Computed values

According to r²SCAN+rVV10, Hg3SiTe2F6 in C2/m has a zz component of the Te electric-field-gradient tensor in its principal axis system of 14.7 ×10²¹ V/m² and an EFG asymmetry (Te) of 0.96.

At the r²SCAN+rVV10 level, Bi2Ga2Ca in R-3m shows a zz component of the Ca electric-field-gradient tensor in its principal axis system of 0.62 ×10²¹ V/m², an EFG asymmetry (Ca) of 0.00, a Ca quadrupolar coupling magnitude of 0.607 MHz, a highest-frequency Ca NQR line of 0.130 MHz, a zz component of the Ga electric-field-gradient tensor in its principal axis system of -6.01 ×10²¹ V/m² and an EFG asymmetry (Ga) of 0.00.